DFT results

Formula & Space group & Case & Method & Remark & Calculated E_g [eV] \\
\hline
CHfN2Nb2(110) surface & I4mm, No. 107 & 8.9 Å slab & HSE & - & 0.00 \\
LaMnO4 & I41/amd, No. 141 & - & r2SCAN+U & - & 1.72 \\
magnesium carbonate (MgCO3) & Pnma, No. 62 & - & HSE & - & 6.74 \\
Cl5KTe & Cc, No. 9 & - & HSE & - & 3.66 \\
AgPu3S8Tl4 & R-3m, No. 166 & - & HSE & - & 0.00 \\
C12H26S2 & P-1, No. 2 & - & r2SCAN+rVV10 & - & 4.67 \\
C4H3FeO4P & Cc & - & rev-vdW-DF2 & - & 3.30 \\
Li4TbY3S8 & R-3m & - & HSE & 4f levels left out & 2.88 \\